At the PBEsol+DMFT level, Ti3Se4 in P63/m shows a Sommerfeld parameter γ of 6.867 mJ/(mol K²).
According to r2SCAN meta-GGA, La4Ag2ZnAl in R-3m has an E_above_hull of 39 meV per atom, a cohesive energy of the solid of 3.61 eV atom⁻¹, a DOS at EF of 0.93 per eV per atom, a bare Sommerfeld coefficient of 17.60 mJ/(mol K²) and a crystallographic density Dx of 6.48 g cm⁻³.
According to r2SCAN meta-GGA, Pd8InSn2 in C2/m has an E_above_hull of 54 meV per atom, a cohesive energy of the solid of 4.26 eV atom⁻¹, a DOS at EF of 0.43 per eV per atom, a bare Sommerfeld coefficient of 11.2 mJ/(mol K²), a crystallographic density Dx of 11.08 g cm⁻³ and a formation energy per atom including spin-orbit coupling of -0.459 eV atom⁻¹.
At the PBEsol+DMFT level, Ni3Zn3Ga2 in Pmmm shows a Sommerfeld parameter γ of 8.440 mJ/(mol K²).
According to r2SCAN+rVV10, Ba6Se3SBr2 in C2/m has an E_above_hull of 4 meV per atom, a cohesive energy of the solid of 4.55 eV atom⁻¹, a DOS at EF of 0.33 per eV per atom, a bare Sommerfeld coefficient of 9.4 mJ/(mol K²) and a crystallographic density Dx of 4.96 g cm⁻³.
At the PET-OMAD-S (machine-learned potential) level, Ga2AlBSb4 in P-42m shows a wavenumber of the lowest-lying optical phonon at the Brillouin zone centre (negative if imaginary) of 57.13 cm^-1, a mean coefficient of linear thermal expansion at T = 300 K of 4.924 ×10⁻⁶ K⁻¹, a Grüneisen coefficient at a temperature of 300 K of 0.583, a Cp at 300 K of 181.84 J/(mol K) and a 298.15 K entropy of 271.52 J/(mol K).
At the r2SCAN+rVV10 level, BaAu2VSe4 in I222 shows a CV,m at 50 K of 103.2 J/(mol K), a CV,m at 100 K of 149.6 J/(mol K), a CV,m at 200 K of 181.6 J/(mol K), a CV,m at 298 K of 191.2 J/(mol K), a CV,m at 600 K of 197.6 J/(mol K) and a CV,m at 1000 K of 198.4 J/(mol K).
At the r2SCAN meta-GGA level, amorphous Ni52Si29Nb19 (remark: a learned potential made the glass) shows an electronic density of states at the Fermi energy of 0.59 per eV per atom and a bare Sommerfeld coefficient of 1.7 ×10⁻⁴ k_B/K per atom.